At the DFT-r2SCAN level, La3SbO7 [Cmcm] shows a ρ of 6.53 g/cc, an E_hull (compound itself excluded from the hull) of -77 meV atom⁻¹ and an E_coh of 6.27 eV/atom. At the r2SCAN+rVV10 level, trigonal TlZnS2 [P-3m1] shows a ρ of 6.20 g/cc, an E_hull (compound itself excluded from the hull) of 59 meV atom⁻¹ and an E_coh of 3.14 eV/atom. According to DFT-r2SCAN, NaGeH3 [R3m] has a ρ of 1.93 g/cc, an E_hull (compound itself excluded from the hull) of 109 meV atom⁻¹ and an E_coh of 2.40 eV/atom. At the r2SCAN+D4 level, PCl13 [I-4] shows a ρ of 1.93 g/cc and an E_hull (compound itself excluded from the hull) of 2 meV atom⁻¹. At the DFT-PBE level, tetragonal Nb4Ni6Sn5 [I-4] shows a ρ of 8.22 g/cc and an E_coh of 5.03 eV/atom. At the DFT-r2SCAN level, triclinic IrGe3BAs4 [P1] shows a ρ of 7.23 g/cc, an E_hull (compound itself excluded from the hull) of 55 meV atom⁻¹ and an E_coh of 4.25 eV/atom. According to DFT-r2SCAN, orthorhombic TaNiP [Pnma] has a ρ of 11.76 g/cc, an E_hull (compound itself excluded from the hull) of -4 meV atom⁻¹, an E_coh of 6.14 eV/atom and a density of states at the Fermi level of 0.13 per eV per atom. According to DFT-r2SCAN, tetragonal Co2InTe3 [I-4m2] has a ρ of 5.86 g/cc, an E_coh of 3.25 eV/atom and a density of states at the Fermi level of 0.24 per eV per atom. According to r2SCAN+rVV10, tetragonal lithium thiophosphate [I-42m] has a ρ of 1.94 g/cc, an E_hull (compound itself excluded from the hull) of 9 meV atom⁻¹ and an E_coh of 3.66 eV/atom. According to DFT-PBEsol, orthorhombic In5P2As2Sb [Imm2] has a ρ of 5.340 g/cc, a ⟨dNN⟩ of 2.619 Å, a unit-cell parameter a of 4.312 Å, a b of 4.312 Å, a c lattice constant of 30.36 Å and a mean distance d_avg of the 4 nearest atoms from the In site of 2.638 Å. According to DFT-r2SCAN, orthorhombic copper metasilicate [Pmma] has a ρ of 3.98 g/cc, an E_hull (compound itself excluded from the hull) of 51 meV atom⁻¹ and an E_coh of 5.48 eV/atom. At the DFT-r2SCAN level, CF-type monocalcium aluminate shows a ρ of 3.99 g/cc and an E_coh of 6.24 eV/atom. When CaAl2O4 (orthorhombic) is measured, the density is 2.98 g/cm³ (single crystal). At the r2SCAN+U level, monoclinic MnTiF5 [C2/c] shows a ρ of 3.47 g/cc and an E_hull (compound itself excluded from the hull) of 40 meV atom⁻¹. At the DFT-PBEsol level, Ti3N2 [Immm] shows a ρ of 5.13 g/cc and a density of states at the Fermi level of 0.47 per eV per atom. According to DFT-r2SCAN, half-Heusler HfIrAs [F-43m] has a ρ of 13.05 g/cc, an E_hull (compound itself excluded from the hull) of -50 meV atom⁻¹, an E_coh of 6.45 eV/atom and a density of states at the Fermi level of 0.005 per eV per atom. At the DFT-r2SCAN level, cubic YPt2Cd [Fm-3m] shows a ρ of 12.82 g/cc, an E_hull (compound itself excluded from the hull) of 52 meV atom⁻¹, an E_coh of 5.03 eV/atom and a density of states at the Fermi level of 0.41 per eV per atom. At the r2SCAN+rVV10 level, rhombohedral NaOsF6 [R-3] shows a ρ of 4.93 g/cc, an E_hull (compound itself excluded from the hull) of -155 meV atom⁻¹ and an E_coh of 4.24 eV/atom. At the DFT-r2SCAN level, orthorhombic MnTiN2 [Pna21] shows a ρ of 4.45 g/cc, an E_hull (compound itself excluded from the hull) of 47 meV atom⁻¹ and an E_coh of 5.59 eV/atom. According to DFT-r2SCAN, monoclinic Nb9Se [C2/m] has a ρ of 8.45 g/cc, an E_hull (compound itself excluded from the hull) of 61 meV atom⁻¹, an E_coh of 6.17 eV/atom and a density of states at the Fermi level of 1.01 per eV per atom. According to DFT-PBEsol, rock-salt potassium bromide has a ρ of 2.843 g/cc, a ⟨dNN⟩ of 3.263 Å, a unit-cell parameter a of 6.527 Å and a mean distance d_avg of the 6 nearest atoms from the K site of 3.263 Å. When it is measured, the density is 2.75 g/cm³ (NaCl type, 293 K, X-ray) and a = 6.6 Å (NaCl type, 298 K). According to DFT-r2SCAN, Nb2CBi [P-3m1] has a ρ of 9.26 g/cc, an E_coh of 6.07 eV/atom and a density of states at the Fermi level of 0.445 per eV per atom. At the r2SCAN+rVV10 level, tetragonal Na2MgGeTe4 [I-42m] shows a ρ of 4.63 g/cc, an E_hull (compound itself excluded from the hull) of 33 meV atom⁻¹ and an E_coh of 2.99 eV/atom. At the DFT-PBE level, cubic beryllium fluoride [I4132] shows a ρ of 1.08 g/cc, an E_hull (compound itself excluded from the hull) of 84 meV atom⁻¹ and an E_coh of 5.19 eV/atom. Experiment gives BeF2 (amorphous) a density of 1.986 g/cm³ (298 K). Experiment gives BeF2 (cristobalite) a cohesive energy of 4.94 eV per atom. At the r2SCAN+rVV10 level, CaPbS2 [R-3m] shows a ρ of 5.24 g/cc, an E_hull (compound itself excluded from the hull) of 23 meV atom⁻¹ and an E_coh of 4.42 eV/atom. At the DFT-r2SCAN level, CaGeF [R-3m] shows a ρ of 3.98 g/cc and an E_coh of 4.62 eV/atom. At the r2SCAN+rVV10 level, tetragonal TlBiTi2O6 [P4/mmm] shows a ρ of 6.66 g/cc, an E_hull (compound itself excluded from the hull) of 103 meV atom⁻¹ and an E_coh of 5.59 eV/atom. According to DFT-r2SCAN, tetragonal SrRh2Zn2 [I4/mmm] has a ρ of 7.45 g/cc, an E_coh of 3.49 eV/atom and a density of states at the Fermi level of 0.37 per eV per atom. At the DFT-r2SCAN level, rhombohedral NaAlS2 [R-3m] shows a ρ of 2.65 g/cc and an E_coh of 4.02 eV/atom. According to DFT-r2SCAN, CaLuAgTe3 [R3m] has a ρ of 6.20 g/cc and an E_coh of 3.96 eV/atom. At the r2SCAN+rVV10 level, K2FeGaTe4 [I-42m] shows a ρ of 4.74 g/cc, an E_hull (compound itself excluded from the hull) of 45 meV atom⁻¹ and an E_coh of 3.15 eV/atom. According to DFT-r2SCAN, rhombohedral SrYCuAs2 [R3m] has a ρ of 5.53 g/cc, an E_hull (compound itself excluded from the hull) of 27 meV atom⁻¹, an E_coh of 4.38 eV/atom and a density of states at the Fermi level of 0.10 per eV per atom. According to DFT-PBE, MgGeAs2 [I-42d] has a ρ of 4.011 g/cc, a ⟨dNN⟩ of 2.514 Å, a unit-cell parameter a of 6.020 Å, a c lattice constant of 11.28 Å and an average distance from Mg to its 4 nearest neighbors of 2.637 Å.